When CeRu2Si2 in I4/mmm is calculated with r2SCAN0, the volume of the unit cell is 173.4 Å³ and the number of formula units Z is 2. When HfTiNi2 in P21/m is calculated with r2SCAN+rVV10, the volume of the unit cell is 116.8 Å³ and the number of formula units Z is 2. When Hg2GaF5 (mercury gallium fluoride) in Immm, no. 71 is calculated with GGA-PBE, the volume of the unit cell (16 atoms) is 257.3 Å³ and the volume per atom is 16.08 Å³. When Ti2W in I4/mmm is calculated with EAM (force field), the volume of the unit cell is 101.8 Å³ and the number of atoms in the cell is 6. When GaAlP2 (gallium aluminum phosphide) in P-4m2, no. 115 is calculated with GFN1-xTB (tight binding), the volume of the unit cell is 87.62 Å³ and the number of formula units Z is 1. When ordered GaP0.2As0.8 in I-4, no. 82 is calculated with r²SCAN, the volume of the unit cell is 444.2 Å³ and the number of atoms in the cell is 20. When LiMgInO3 (lithium magnesium indium oxide) in Imm2, no. 44 is calculated with MACE-MPA-0+D3(BJ) (machine-learned potential), the volume of the unit cell is 123.9 Å³ and the number of formula units Z is 2. We ran MACE-MPA-0 (machine-learned potential) on Hf2RuSi2 (hafnium ruthenium silicide) in P4/mbm, no. 127 and found that its volume of the unit cell is 162.4 Å³ and its number of atoms in the cell is 10.